Computed values

compound & symmetry & theory & result \\
\hline
AuHS & Aem2 & r2SCAN+D3(BJ) & volume of the unit cell 214.5 Å³; number of atoms in the cell 12 \\
AcMg4Tl2 & P42/mnm & r2SCAN meta-GGA & unit cell volume 370.6 Å³; number of atoms in the cell 14 \\
ScHfTi2N4 & P4/mmm & r2SCAN meta-GGA & volume of the conventional unit cell 84.08 Å³; number of atoms in the cell 8 \\
HB3O4 & I212121 & r2SCAN meta-GGA & unit cell volume 692.5 Å³; number of formula units Z 4 \\